compound	space group	theory	remark	result	experimental value
Sr3Sc2O5Se	P4/mmm	r2SCAN	-	density 4.65 g/cm³; energy above competing phases 27 meV/atom; cohesive energy 6.01 eV/atom	-
amorphous Zn66Hf17Sn17 oxide	-	r²SCAN+rVV10	a learned potential made the glass	density 6.797 g/cm³; Young's modulus 123.694 GPa; mean coordination of the cations 4.960; mean bond length 2.034 Å; formation energy -2.071 eV/atom	-
tetragonal Ca5Au3	I4/mcm	r2SCAN	-	density 5.92 g/cm³; energy above competing phases -1 meV/atom; cohesive energy 3.30 eV/atom; states at Fermi level 0.56 per eV per atom	-
rhombohedral ScAlCO	R-3m	r2SCAN	-	density 3.58 g/cm³; energy above competing phases 15 meV/atom; cohesive energy 6.43 eV/atom	-
hexagonal Hf4BeB7	P-6m2	r2SCAN	-	density 10.86 g/cm³; energy above competing phases 3 meV/atom; cohesive energy 7.03 eV/atom; states at Fermi level 0.14 per eV per atom	-
rhombohedral In3Te4	R-3m	r²SCAN+rVV10	-	density 6.55 g/cm³; energy above competing phases 23 meV/atom; cohesive energy 2.97 eV/atom; states at Fermi level 0.18 per eV per atom	-
orthorhombic V2SiO4	Imma	r²SCAN+U	-	density 4.50 g/cm³	-
monoclinic RbKCO3	C2/c	r2SCAN	-	density 3.12 g/cm³; energy above competing phases -8 meV/atom; cohesive energy 4.85 eV/atom	-
orthorhombic ZnAlGeN3	C222	r2SCAN	-	density 5.20 g/cm³; energy above competing phases 35 meV/atom; cohesive energy 4.60 eV/atom	-
Tc2ZnSi3	C2/c	r2SCAN	-	density 7.37 g/cm³; energy above competing phases 12 meV/atom; cohesive energy 5.13 eV/atom	-
tetragonal Ra3Ge2Si2Se	I4cm	r²SCAN+rVV10	-	density 6.03 g/cm³; energy above competing phases -13 meV/atom; cohesive energy 4.12 eV/atom	-
orthorhombic Y3Pd3InAl2	Amm2	r²SCAN+rVV10	-	density 6.86 g/cm³; energy above competing phases 12 meV/atom; cohesive energy 4.95 eV/atom; states at Fermi level 0.68 per eV per atom	-
orthorhombic PbSn	Pmma	r2SCAN	-	density 7.004 g/cm³; mean distance to the nearest neighbour 2.901 Å; lattice constant a 4.754 Å; lattice constant b 4.782 Å; lattice constant c 6.798 Å; mean distance from the Pb site to its 4 nearest neighbours 2.955 Å	-
Ti2Be2C3	R-3m	r2SCAN	-	density 4.08 g/cm³; energy above competing phases 4 meV/atom; cohesive energy 6.36 eV/atom; states at Fermi level 0.09 per eV per atom	-
K2V3O8 fresnoite	-	r2SCAN	-	density 2.88 g/cm³; energy above competing phases -11 meV/atom; cohesive energy 5.54 eV/atom	-
tetragonal Lu2FeO4	I4/mmm	PBEsol	-	density 9.888 g/cm³; mean distance to the nearest neighbour 1.989 Å; lattice constant a 3.645 Å; lattice constant c 11.88 Å; mean distance from the Lu site to its 9 nearest neighbours 2.495 Å	-
tetragonal ordered Cd0.5Zn0.5Ga	P42/mnm	r2SCAN	-	density 6.50 g/cm³; energy above competing phases 159 meV/atom; cohesive energy 1.90 eV/atom; states at Fermi level 0.32 per eV per atom	-
monoclinic LaTaCuSi	C2/m	r2SCAN	-	density 8.68 g/cm³; energy above competing phases 257 meV/atom; cohesive energy 5.38 eV/atom; states at Fermi level 0.64 per eV per atom	-
amorphous Al70Si30 oxynitride with 50% N	-	r²SCAN+rVV10	a learned potential made the glass	density 3.04 g/cm³	-
hexagonal Sc2CoAs2	P63/mmc	r2SCAN	-	density 5.66 g/cm³	-
orthorhombic MgAl2SiN4	Cmc21	r²SCAN+rVV10	-	density 3.23 g/cm³; energy above competing phases 49 meV/atom; cohesive energy 5.67 eV/atom	-
orthorhombic KTa2Mo2Si8N16	Cmcm	r2SCAN	-	density 4.84 g/cm³; energy above competing phases -3 meV/atom; cohesive energy 6.08 eV/atom; states at Fermi level 0.12 per eV per atom	-
Dy3Ga5O12 garnet	-	HSE06	-	density 7.39 g/cm³; energy above competing phases -51 meV/atom	density = 7.25 g/cm³ (garnet)
orthorhombic Sr2Al2O5	Pca21	r2SCAN	-	density 4.14 g/cm³; energy above competing phases 21 meV/atom; cohesive energy 6.02 eV/atom	-
orthorhombic Cu2CTe3	Imm2	r²SCAN+rVV10	-	density 6.59 g/cm³; energy above competing phases 479 meV/atom; cohesive energy 3.48 eV/atom; states at Fermi level 0.29 per eV per atom	-
tetragonal Sr2PtAuGa12	I4/mmm	r2SCAN	-	density 7.383 g/cm³; mean distance to the nearest neighbour 2.649 Å; lattice constant a 6.259 Å; mean distance from the Ga site to its first shell of neighbours 2.804 Å	-
Tl2WO6	P42/mnm	r2SCAN	-	density 9.51 g/cm³; cohesive energy 4.63 eV/atom	-
orthorhombic CdSnSbP	I212121	r²SCAN+rVV10	-	density 5.40 g/cm³; energy above competing phases 44 meV/atom; cohesive energy 2.85 eV/atom	-
hexagonal Zr13Nb3N16	P-6m2	r2SCAN	-	density 7.43 g/cm³; energy above competing phases 45 meV/atom; cohesive energy 7.10 eV/atom; states at Fermi level 0.40 per eV per atom	-
Fe88B12 glass	-	r2SCAN	a learned potential made the glass	density 7.460 g/cm³; mean coordination 12.34; mean bond length 2.516 Å; formation energy 0.092 eV/atom	-
amorphous Sb53Te47	-	r²SCAN+rVV10	a learned potential made the glass	density 5.94 g/cm³	-
orthorhombic HfMoAl	Amm2	r2SCAN	-	density 9.53 g/cm³; energy above competing phases 11 meV/atom; cohesive energy 5.55 eV/atom; states at Fermi level 0.77 per eV per atom	-